First-principles data

At the MACE-MPA-0 (machine-learned potential) level, In2ScLuN4 (Cmmm, no. 65) shows a unit cell volume (16 atoms) of 201.9 Å³.